Computed values

## EuCd2P2 (P-3m1, trigonal)
r2SCAN+U results
average spin moment per Eu atom including induced moments: 6.99 μ_B

## trirutile Cr2MoO6
r2SCAN+U results
average spin moment per Cr atom including induced moments: 3 μ_B

## C10H24Mn2O14 (P-1)
r2SCAN+rVV10 results
average spin moment per Mn atom including induced moments: 5 μ_B

## LaFeC (Fmmm, orthorhombic)
r²SCAN results
remark: The state that began with all its spins parallel has moments of quite other sizes, and lies 16 meV per spin above this order in r2SCAN+rVV10, which is far less than in the model. So its spins don't follow the model, and none of these values can be relied on
average spin moment per Fe atom including induced moments: 0.90 μ_B

## Sc3Hf3MnSb2 (P-62m, hexagonal)
r²SCAN results
average spin moment per Mn atom including induced moments: 2.39 μ_B

## EuAgP (P63/mmc)
r2SCAN+U results
average spin moment per Eu atom including induced moments: 6.99 μ_B